r2SCAN, harmonic, at constant volume run on SnNi2La2 in Immm, No. 71 finished: C_V(298 K) from r2SCAN harmonic phonons = 122.0 J/(mol K)
PBEsol, harmonic run on C15 Zn2Mg finished: PBEsol first phonon gap edge ratio (upper/lower, 1 if gapless) = 1, zero-point vibrational energy calculated with PBEsol = 28.3 meV per atom, S_vib (298 K, PBEsol) = 105.6 J/(mol K)